DFT results

MnSc3O7 (P21) | r2SCAN+U | atomic volume: 11 Å^3/atom
RbTlFe$_{2}$I$_{8}$ (C2/m, no. 12) | r2SCAN+U+rVV10 shifted to the HSE06 gap | long-wavelength refractive index: 2.15 | high-frequency dielectric constant: 4.64 | index of refraction n for 589 nm light: 2.55 | birefringence in the long-wavelength limit: 0.044 | Δn(589 nm): 0.110 | direct absorption onset at α = 1 μm⁻¹: 2.25 eV
TbTe(100)/PbZrO$_{3}$(001) | r2SCAN+rVV10 | d$_{min}$ (film–substrate): 2.26 Å | interface dipole: 1.14 eV
Ta$_{2}$Co$_{2}$Zn (P4/mbm, no. 127) | r²SCAN | largest sphere-integrated spin magnetisation: 0.74 μ_B | average spin splitting within 1 eV below the valence band maximum: 0.059 eV | avg. spin splitting (CBM to CBM + 1 eV): 0.086 eV
CdGeN$_{2}$ (I-42d, no. 122) | r²SCAN | high-frequency edge of the phonon DOS: 809 cm^-1 | highest LO phonon frequency at Γ: 809 cm^-1 | phonon band center: 381 cm^-1 | Debye temperature from the mean phonon frequency: 731 K | maximum phonon gap: 88 cm^-1 | vibrational zero-point energy: 70.9 meV/atom
In$_{0.0625}$Ga$_{0.9375}$As$_{0.375}$Sb$_{0.625}$/InAlAs (In fraction 0.0625) heterojunction, coherently strained to (001)-oriented InP | HSE06 + SOC | barrier height for electrons going from In$_{0.0625}$Ga$_{0.9375}$As$_{0.375}$Sb$_{0.625}$ to In$_{0.0625}$Al$_{0.9375}$As: 0.113 eV | barrier height for holes going from In$_{0.0625}$Ga$_{0.9375}$As$_{0.375}$Sb$_{0.625}$ to In$_{0.0625}$Al$_{0.9375}$As: 0.937 eV | calculated bandgap of In$_{0.0625}$Ga$_{0.9375}$As$_{0.375}$Sb$_{0.625}$: 0.609 eV | calculated bandgap of In$_{0.0625}$Al$_{0.9375}$As: 1.660 eV
YIr on a ZnO(0001) substrate | r2SCAN with HSE06 band edges (remark: this method failed its lab check) | n-type Schottky barrier height: -0.08 eV | p-type Schottky barrier height: 2.58 eV
Sc$_{2}$Bi$_{2}$Sb$_{2}$Te$_{9}$ (Cm, no. 8) | optB88-vdW | electron effective mass m*: 0.84 m0
CaAl$_{4}$ (I4/mmm, no. 139) | r²SCAN | interband ε$_{2}$ at 3 eV: 22 | interband ε$_{2}$ at 5 eV: 3.7
Er$_{8}$Mn$_{3}$Mo$_{5}$O$_{28}$ (C2, no. 5) | r2SCAN+U (remark: 4f moments left out; the magnetic order is undecided) | magnetic moment: 0.0 μB per atom
MgMnZn$_{4}$ (F-43m, no. 216) | r²SCAN | average volume of magnesium atoms by Bader partitioning: 6.1 Å³ | average volume of manganese atoms by Bader partitioning: 16.5 Å³ | average volume of zinc atoms by Bader partitioning: 17.1 Å³
Ni7Ge4 (P-6m2) | r²SCAN | interband ε$_{2}$ at 0.5 eV: 39 | interband ε$_{2}$ at 0.75 eV: 32 | interband ε$_{2}$ at 1 eV: 19 | interband ε$_{2}$ at 1.25 eV: 29 | interband ε$_{2}$ at 1.5 eV: 20 | interband ε$_{2}$ at 2 eV: 12